Simulation summary

tetragonal BiMg$_{3}$ (space group I4/mmm)
functional: r2SCAN meta-GGA
position of the reflectivity dip: 420 nm
reflectivity at the dip: 63 %

cubic IrRh$_{6}$Sc (space group Fm-3m)
functional: r2SCAN meta-GGA
position of the reflectivity dip: 400 nm
reflectivity at the dip: 62 %

orthorhombic AlAuZn (space group Fddd)
functional: r2SCAN meta-GGA
position of the reflectivity dip: 390 nm
reflectivity at the dip: 42 %

hexagonal I$_{3}$Zr (space group P6$_{3}$/mcm)
functional: r2SCAN+rVV10
position of the reflectivity dip: 730 nm
reflectivity at the dip: 12 %

cubic CaInLi$_{2}$ (space group Fm-3m)
functional: r2SCAN meta-GGA
position of the reflectivity dip: 440 nm
reflectivity at the dip: 42 %

tetragonal GaSc (space group P4/mmm)
functional: r2SCAN meta-GGA
position of the reflectivity dip: 620 nm
reflectivity at the dip: 47 %

tetragonal AlMnV (space group P4/nmm)
functional: r2SCAN meta-GGA
position of the reflectivity dip: 650 nm
reflectivity at the dip: 52 %

trigonal ordered Sr$_{0.5}$Ca$_{0.5}$CuSi (space group P-3m1)
functional: r2SCAN meta-GGA
position of the reflectivity dip: 740 nm
reflectivity at the dip: 60 %

VCr4Mn5 (space group P4/mmm)
functional: r2SCAN meta-GGA
position of the reflectivity dip: 540 nm
reflectivity at the dip: 40 %

cubic Be$_{4}$CrIr (space group F-43m)
functional: r2SCAN meta-GGA
position of the reflectivity dip: 460 nm
reflectivity at the dip: 43 %

orthorhombic AuCSbSc$_{4}$ (space group Cmcm)
functional: r2SCAN meta-GGA
position of the reflectivity dip: 420 nm
reflectivity at the dip: 38 %

Sr2Rh3CuBi4 (space group P-4m2)
functional: r2SCAN+rVV10
position of the reflectivity dip: 430 nm
reflectivity at the dip: 29 %

orthorhombic Cu$_{3}$TiZn (space group Cmcm)
functional: r2SCAN meta-GGA
position of the reflectivity dip: 480 nm
reflectivity at the dip: 42 %

YScInGa (space group F-43m)
functional: r2SCAN meta-GGA
position of the reflectivity dip: 450 nm
reflectivity at the dip: 57 %

cubic AuBi$_{2}$ (space group Pa-3)
functional: r2SCAN+rVV10
position of the reflectivity dip: 510 nm
reflectivity at the dip: 63 %

tetragonal BaCa$_{2}$LaPd (space group P4/mmm)
functional: r2SCAN meta-GGA
position of the reflectivity dip: 650 nm
reflectivity at the dip: 54 %

tetragonal Ga$_{6}$NiSr (space group P4/mmm)
functional: r2SCAN meta-GGA
position of the reflectivity dip: 720 nm
reflectivity at the dip: 50 %

rhombohedral ordered Sr$_{0.5}$Ca$_{0.5}$MgIn$_{2}$ (space group R-3m)
functional: r2SCAN meta-GGA
position of the reflectivity dip: 660 nm
reflectivity at the dip: 61 %

orthorhombic AgMg$_{2}$Sc (space group Cmcm)
functional: r2SCAN meta-GGA
position of the reflectivity dip: 420 nm
reflectivity at the dip: 43 %

monoclinic Bi$_{4}$Ni$_{2}$Rh (space group C2/m)
functional: r2SCAN meta-GGA
position of the reflectivity dip: 460 nm
reflectivity at the dip: 54 %

ThNiAs (space group I41md)
functional: r2SCAN meta-GGA
position of the reflectivity dip: 740 nm
reflectivity at the dip: 44 %

Li4P3 (space group Pnma)
functional: r2SCAN meta-GGA
position of the reflectivity dip: 550 nm
reflectivity at the dip: 20 %

MgCuGa (space group Pnma)
functional: r2SCAN meta-GGA
position of the reflectivity dip: 550 nm
reflectivity at the dip: 65 %

tetragonal AgMnZn$_{4}$ (space group P4/mmm)
functional: r2SCAN meta-GGA
position of the reflectivity dip: 560 nm
reflectivity at the dip: 60 %

rhombohedral KPaS$_{2}$ (space group R-3m)
functional: r2SCAN+rVV10
position of the reflectivity dip: 480 nm
reflectivity at the dip: 11 %

ZnAuTe2 (space group I-42d)
functional: r2SCAN+rVV10
position of the reflectivity dip: 620 nm
reflectivity at the dip: 5 %

LuIr3B2 (space group P6/mmm)
functional: r2SCAN meta-GGA
position of the reflectivity dip: 690 nm
reflectivity at the dip: 51 %

1T-CNb$_{2}$S$_{2}$
functional: r2SCAN+rVV10
position of the reflectivity dip: 700 nm
reflectivity at the dip: 28 %

orthorhombic B$_{6}$CaCo$_{2}$ (space group Immm)
functional: r2SCAN meta-GGA
position of the reflectivity dip: 410 nm
reflectivity at the dip: 34 %

tetragonal CaIr$_{2}$La$_{2}$ (space group P4/mbm)
functional: r2SCAN meta-GGA
position of the reflectivity dip: 560 nm
reflectivity at the dip: 52 %

hexagonal SiYZn (space group P-6m2)
functional: r2SCAN meta-GGA
position of the reflectivity dip: 420 nm
reflectivity at the dip: 38 %

tetragonal Al$_{5}$Ru (space group I4/mcm)
functional: r2SCAN meta-GGA
position of the reflectivity dip: 420 nm
reflectivity at the dip: 47 %